Simulation summary

When AgAsSc2Se2 (I-4m2) is calculated with WC, the unit-cell volume is 324.6 Å³ and the number of formula units Z is 2.